First-principles data

Formula  Symmetry  Method  Result
L12 FeNi$_{3}$  -  EAM (force field)  cell volume 44.40 Å³; number of atoms in the cell 4; volume per atom 11.10 Å³
Al$_{2}$Cs$_{2}$O$_{7}$Sb$_{2}$  P$\bar{3}$m1  PET-OMat-S+D3(BJ) (machine-learned potential)  cell volume (Z = 1) 256.0 Å³